Calculated properties

Formula; Symmetry; Method; Plasma frequency [eV]; rms electron group velocity at EF [×10⁵ m/s]; λ × ρ0 [×10⁻¹⁶ Ω m²]; Smallest principal plasma frequency [eV]; Maximum plasma frequency [eV]; Best-axis ρλ [×10⁻¹⁶ Ω m²]
Co4 Er5 Si14; P2₁/c, no. 14; r²SCAN; 1.91; 2.77; 42.0; 0.95; 2.24; 28.8
Bi1 Sc2 Se1; R3m, no. 160; r²SCAN; 2.78; 3.45; 22.3; 1.76; 3.17; 17.6
Ti2NbGe; P4/mmm; r²SCAN; 4.25; 4.22; 12.0; 4.07; 4.58; 10.5
La1 Pd2 Si1; Pnma, no. 62; r²SCAN; 2.29; 3.12; 31.6; 1.61; 2.58; 25.3
Ni1 Pt1 Rh2; I4̄m2, no. 119; r²SCAN; 5.40; 3.52; 7.06; 4.43; 5.82; 6.39
lead manganite; P2/c, no. 13; r2SCAN+U+rVV10; 0.96; 1.19; 83.3; 0.85; 1.13; 66.0
O5 Pa1 Tc1; C2/c, no. 15; r²SCAN; 1.20; 1.58; 59.7; 1.00; 1.39; 44.8
LaMgCo; Cmcm; r²SCAN; 2.62; 3.86; 30.2; 1.69; 3.01; 23.0
Ga3 Pd1 Ru2; P4/mmm, no. 123; r²SCAN; 5.30; 6.76; 12.7; 3.76; 5.93; 10.1
LuCuAs2; P4/nmm; r²SCAN; 5.47; 10.7; 19.7; 1.36; 6.63; 13.6
Pt1 Rh2 Sc4 Sn1; R3̄m, no. 166; r²SCAN; 3.54; 4.41; 18.9; 3.42; 3.60; 18.0
La1 P2 Pt2 Sr1; P6₃/mmc, no. 194; r²SCAN; 3.80; 7.49; 26.4; 0.56; 4.63; 17.8
Sc4 Si1 Te1; C2/c, no. 15; r²SCAN; 1.25; 1.60; 55.3; 1.02; 1.45; 42.8
Te2 Zn1 Zr1; Amm2, no. 38; r²SCAN; 1.50; 4.08; 94.4; 1.25; 1.80; 80.5
Zr6Zn5In; Immm; r²SCAN; 2.45; 2.83; 25.9; 2.06; 2.72; 21.3
Ge2 Hf1 Sc2; P4/mbm, no. 127; r²SCAN; 2.79; 2.67; 18.1; 2.43; 2.95; 16.9
RuIrPdPt; P4mm; r²SCAN; 6.72; 5.33; 6.16; 5.20; 7.37; 5.04
Pd4Cu3In2; C2/m; r²SCAN; 6.63; 8.83; 10.3; 5.52; 7.39; 8.94
Eu1 Sr2 Tl3; P4/mmm, no. 123; r²SCAN; 4.53; 6.64; 16.8; 4.35; 4.61; 16.7
In4 Rh5 V1; P4/mmm, no. 123; r²SCAN; 2.99; 3.17; 20.2; 2.75; 3.42; 17.3
Ba2Ag5Au12; R-3m; r²SCAN; 4.36; 7.53; 21.0; 3.73; 5.40; 14.6
Co1 Nb1 Ru2; Amm2, no. 38; r²SCAN; 3.27; 2.23; 11.5; 2.77; 3.68; 9.36
As1 Fe1 Ni6; P4/mmm, no. 123; r²SCAN; 4.25; 3.09; 11.4; 3.90; 4.41; 10.8
Ga3 Rh4 Y1; R3̄m, no. 166; r²SCAN; 4.05; 6.24; 20.4; 2.64; 4.59; 16.1